compound  symmetry  method  unit cell volume (hexagonal axes) [Å³]  number of atoms in the cell
TlNaO2  No. 166  DFT-r2SCAN  160.9  12